Simulation summary

compound & space group & system & measured & functional & remark & result \\
\hline
delafossite AgScO2 & R-3m & interstitial O & - & DFT-HSE06 & - & (+/0) charge transition level above the VBM 0.39 eV; donor ionization energy (+/0) 3.13 eV; acceptor ionization energy (0/-) 1.45 eV; (0/-) charge transition level below the CBM 2.06 eV; (-/2-) charge transition level above the VBM 2.40 eV; (-/2-) charge transition level below the CBM 1.11 eV \\
As4 Ba2 Sr1 & Fdd2 & As-site N, site 16b at 0.09 0.33 1.0 & - & r²SCAN+rVV10 with HSE06 band edges & - & (+/0) charge transition level above the VBM 0.29 eV; donor ionization energy (+/0) 0.89 eV \\
tetragonal zircon BiVO4 & I41/amd & Pb on Bi's site & - & DD-RSH-CAM & - & (+/-) charge transition level above the VBM 1.37 eV; (+/-) charge transition level below the CBM 3.31 eV \\
β-gallium oxide & - & defect pair of Ga-site Zr and the O self-interstitial & - & PBE0 & - & (2+/+) charge transition level above the VBM 1.25 eV; (+/-) charge transition level above the VBM 2.82 eV \\
Mo1 S4 Se2 W2 & P-6m2 & Mo vacancy defect & - & DD-RSH-CAM & - & acceptor ionization energy (0/-) 1.00 eV; (0/-) charge transition level below the CBM 0.56 eV \\
10H-silicon carbide & P3m1 & Si-site Al, site 1b at 1/3 2/3 0.1 & SiC (4H, P63mc): defect level above the valence band = 198 meV (for Al, acceptor, hexagonal Si site); SiC (phase not stated): defect level above the valence band = 0.27 eV (for Al, acceptor) & DFT-HSE06 & further charges may be stable & acceptor ionization energy (0/-) 0.37 eV; (0/-) charge transition level below the CBM 2.53 eV \\
Ga1 Se2 & P1 & Se-site Br, site 1a at 0.5 0.89 0.24 & - & r²SCAN+rVV10 with HSE06 band edges & - & (+/-) charge transition level above the VBM 0.93 eV; (+/-) charge transition level below the CBM 0.68 eV \\
O4 Sn1 Ti1 & Cm & Ti vacancy defect, site 2a at 0 0 0 & - & DFT-HSE06 & - & (+/-) charge transition level above the VBM 1.21 eV; (+/-) charge transition level below the CBM 2.46 eV \\
Ca3TeO6 (calcium orthotellurate) & P21/c & Ca-site Li, site 2a at 0 0 0 & - & r²SCAN with HSE06 band edges & further charges may be stable & acceptor ionization energy (0/-) 1.24 eV; (0/-) charge transition level below the CBM 4.21 eV \\
o-hafnium oxide & Pca21 & O-site Si, site 4a at 0.13 0.43 0.36 & - & DFT-HSE06 & further charges may be stable & (4+/2+) charge transition level above the VBM 3.42 eV; (4+/2+) charge transition level below the CBM 2.66 eV; (2+/0) charge transition level above the VBM 3.99 eV; (2+/0) charge transition level below the CBM 2.09 eV; (0/2-) charge transition level above the VBM 4.68 eV; (0/2-) charge transition level below the CBM 1.40 eV \\
Ga1 Mg1 O4 Sc1 & Imma & O vacancy defect, site 8h at 0 0.01 0.25 & - & DFT-HSE06 & further charges may be stable & (2+/0) charge transition level above the VBM 3.03 eV; (2+/0) charge transition level below the CBM 1.75 eV \\
Y3CuSiS7 & P63 & Si vacancy & - & r²SCAN with HSE06 band edges & further charges may be stable & (2-/4-) charge transition level above the VBM 1.82 eV; (2-/4-) charge transition level below the CBM 0.93 eV \\
Ga5 O12 Sc3 & Ia-3d & Ga self-interstitial & - & DD-RSH-CAM & - & (3+/+) charge transition level above the VBM 5.03 eV; (3+/+) charge transition level below the CBM 1.71 eV \\
CaAgSb & Pnma & Fe on Ca's site & - & r²SCAN with HSE06 band edges & - & acceptor ionization energy (0/-) 0.04 eV; (0/-) charge transition level below the CBM 0.38 eV \\
3R beta-CuSCN & R3m & interstitial S & - & r²SCAN with HSE06 band edges & - & acceptor ionization energy (0/-) 1.25 eV; (0/-) charge transition level below the CBM 2.17 eV; (-/2-) charge transition level above the VBM 2.12 eV; (-/2-) charge transition level below the CBM 1.30 eV \\
Ba1 Cu4 S3 & Cmcm & Cu vacancy defect, site 8f at 0 0.09 0.52 & - & r²SCAN with HSE06 band edges & The perfect crystal gains by a distortion that a defect or a carrier set off in another calculation, so it is probably unstable at 0 K, and these numbers are for the undistorted form & acceptor ionization energy (0/-) 0.01 eV; (0/-) charge transition level below the CBM 0.87 eV \\
wurtzite GaN & P63mc & As on N's site next to a vacancy of Ga & - & DFT-r2SCAN & As_N–v_Ga can rearrange into a lower defect & (-/2-) charge transition level above the VBM 1.98 eV; (2-/3-) charge transition level above the VBM 2.56 eV \\
cubic boron arsenide & - & defect pair of a B vacancy defect and the H interstitial & - & DFT-HSE06 & - & acceptor ionization energy (0/-) 0.64 eV; (0/-) charge transition level below the CBM 1.18 eV; (-/2-) charge transition level above the VBM 1.09 eV; (-/2-) charge transition level below the CBM 0.74 eV \\
Al1 Cu2 In1 Se4 & I-42m & In-site Sn & - & r²SCAN with HSE06 band edges & - & (+/0) charge transition level above the VBM 0.82 eV; donor ionization energy (+/0) 0.36 eV \\
Cd1 Hg2 S3 & Cc & Hg vacancy defect, site 4a at 0 0.25 0.5 & - & DFT-HSE06 & further charges may be stable & (4+/2+) charge transition level above the VBM 0.38 eV; (4+/2+) charge transition level below the CBM 0.57 eV; (2+/0) charge transition level above the VBM 0.51 eV; (2+/0) charge transition level below the CBM 0.44 eV; (0/2-) charge transition level above the VBM 0.77 eV; (0/2-) charge transition level below the CBM 0.19 eV \\
Cs2 Te2 & Pbam & Te-site Br & - & r²SCAN+rVV10 with HSE06 band edges & - & (+/0) charge transition level above the VBM 0.50 eV; donor ionization energy (+/0) 1.33 eV; acceptor ionization energy (0/-) 0.81 eV; (0/-) charge transition level below the CBM 1.02 eV \\
cubic diamond (carbon) & - & defect pair of a substitutional B dopant and a substitutional Sn dopant & - & DFT-HSE06 & - & (+/0) charge transition level above the VBM 1.27 eV; donor ionization energy (+/0) 4.03 eV; acceptor ionization energy (0/-) 2.44 eV; (0/-) charge transition level below the CBM 2.87 eV \\
Ba2Ca(BO3)2 & C2/m & O vacancy, site 8j at 0.02 0.28 0.27 & - & r²SCAN with HSE06 band edges & - & (2+/+) charge transition level above the VBM 2.77 eV; (2+/+) charge transition level below the CBM 3.12 eV; (+/0) charge transition level above the VBM 3.35 eV; donor ionization energy (+/0) 2.54 eV; acceptor ionization energy (0/-) 5.51 eV; (0/-) charge transition level below the CBM 0.39 eV \\
MgO (magnesium oxide) & Fm-3m & oxygen divacancy & - & PBE0 & - & (4+/3+) charge transition level above the VBM 2.04 eV; (3+/2+) charge transition level above the VBM 2.71 eV; (2+/+) charge transition level above the VBM 3.48 eV; (+/0) charge transition level above the VBM 4.41 eV \\